## Zn₂Ge₂AsP₃ (space group C2), conduction-band electrons
HSE06 + SOC results
maximum PF/τ at room temperature: 21 ×10¹⁰ W/(m K² s)
maximum PF/τ at 600 K: 70 ×10¹⁰ W/(m K² s)
maximum PF/τ at 900 K: 120 ×10¹⁰ W/(m K² s)

## CuPdLa₂Ge₄ (space group Amm2)
DFT-r2SCAN results
d_NN(Cu–Ge): 2.39 angstrom
d_NN(Pd–Ge): 2.48 angstrom
d_NN(La–Ge): 3.22 angstrom

## cubic TiSnO₃, started as Pm-3m
DFT-PBEsol results
heat of formation: -2.32 eV per atom

## Gd3Cu2Ge4 (space group C2/m)
DFT-r2SCAN results
N(E_F): 0.29 per eV per atom

## Cu2B2O5 (space group C2/m)
r2SCAN+U results
total magnetic moment per atom: 0.00 Bohr magnetons per atom

## Ba₄KB₃N₆ (space group Im3̄m)
DFT-r2SCAN results
mean Bader charge on potassium atoms: 0.78 e
mean Bader charge on barium atoms: 1.51 e
mean Bader charge on boron atoms: 2.08 e
mean Bader charge on nitrogen atoms: -2.18 e

## Zn₃CuTa₂(0001) surface (space group P6₃/mmc)
DFT-r2SCAN results
γ_surf: 2.27 J/m2

## Al4CO4 (space group Cmc21)
DFT-r2SCAN results
direction-averaged coefficient of linear thermal expansion (CLTE) at room temperature: 1.9 ppm/K
mean coefficient of linear thermal expansion from 300 to 1000 K: 3.7 ppm/K
direction-averaged linear thermal expansivity at room temperature from a full quasi-harmonic calculation: 1.9 ppm/K
mode-averaged Grüneisen parameter ⟨γ⟩ at room temperature: 0.35
isochoric temperature derivative of pressure at room temperature: 0.75 MPa/K
ZPE-induced relative change in equilibrium volume: 0.76 % of volume

## CuNi₃Y₂As₄ (space group P4̄m2)
DFT-r2SCAN results
V_zz at the Y nucleus: -0.63 ×10²¹ V/m²
EFG asymmetry (Y): 0.74
V_zz at the Cu nucleus: 0.27 ×10²¹ V/m²
EFG asymmetry (Cu): 0.00
absolute value of the nuclear quadrupole coupling constant of copper: 1.43 MHz
highest NQR transition frequency for Cu: 0.714 MHz

## In₂CeTlI₆ (space group R3)
r2SCAN+U results
Ce spin moment magnitude (with SOC): 1.02 μB
net spin magnetisation including spin-orbit coupling: 0.99 μB per formula unit

## GaN (gallium mononitride), B hopping between interstitial positions, q = +1
RPA+ on r2SCAN's orbitals results
remark: this method missed its lab check
E_m in the (0 0 1) plane: 1.44 eV

## IrZr₂P (space group P2₁/m)
DFT-r2SCAN results
C46: 1.3 GPa

## C3N3Cl3 (space group C2/c), (11-2) surface
r2SCAN+D4 results
γ_surf: 0.11 J/m2

## CaBa₂F₈ (space group Cm)
DFT-r2SCAN results
ΔE_hull: 51 meV atom⁻¹
energy of cohesion: 4.60 eV per atom
density: 4.60 g/cm³

## CdN6 (space group C2), +1.2% uniaxial strain along [100]
DFT-r2SCAN results
lowest optical-branch frequency at the BZ center (negative for an imaginary mode): 52.42 cm⁻¹
ε_∞ (isotropic average): 3.309
directionally averaged long-wavelength refractive index: 1.819

## LaZn2 (space group P-62m)
DFT-r2SCAN results
maximum ρλ over the transport axes: 28.0 ×10⁻¹⁶ Ω m²

## Al₂GaAg₄ (space group P3m1)
DFT-r2SCAN results
V_zz at the Ga nucleus: -4.18 ×10²¹ V/m²
EFG asymmetry (Ga): 0.01
absolute value of the nuclear quadrupole coupling constant of gallium: 17.3 MHz
highest NQR transition frequency for Ga: 8.65 MHz

## Sc2ZrC4 (space group P4/mmm)
DFT-r2SCAN results
elastic shear modulus: 81 GPa
elastic modulus (E): 209 GPa

## CuCr4TiSe8 (space group F-43m)
DFT-r2SCAN results
volume: 21.0 Å^3/atom

## Zr₂SiO₆ (space group P2₁/c)
DFT-r2SCAN results
heat of formation: -3.44 eV per atom

## FeFrCl₃ (space group C2/c)
DFT-HSE06 results
calculated lowest direct bandgap: 3.63 eV
calculated band gap in the presence of spin-orbit coupling: 3.59 eV

## ZnGeF₆ (zinc fluorogermanate) (space group R3̄), at 600 K
DFT-r2SCAN results
lattice contribution to the thermal conductivity parallel to a: 2.6 W m⁻¹ K⁻¹
lattice contribution to the b-axis thermal conductivity: 2.6 W m⁻¹ K⁻¹
κ_ph ∥ c: 3.4 W m⁻¹ K⁻¹

## SnMoV₄ (space group P4/mmm)
DFT-r2SCAN results
V_zz at the Mo nucleus: -4.80 ×10²¹ V/m²
EFG asymmetry (Mo): 0.00
absolute value of the nuclear quadrupole coupling constant of molybdenum: 2.55 MHz
highest NQR transition frequency for Mo: 0.766 MHz
V_zz at the Sn nucleus: -10.5 ×10²¹ V/m²
EFG asymmetry (Sn): 0.00

## Ag2InGaO4 (space group P-3m1)
strained cells' stresses (r2SCAN) results
AMSET input longitudinal modulus: 187 GPa